Compound; Symmetry; Functional; Volume [A^3/atom]
In4Sb3As; P-43m; PET-OMAD-S (machine-learned potential); 32.9
monoclinic Sr3Sn2N2; P2_1/m; r2SCAN; 25.1
trigonal Ba2Fe5O8(BO3); P3; HSE06; 13.1
orthorhombic Cu3SnSe2S2; Pmn2_1; PBE; 21.4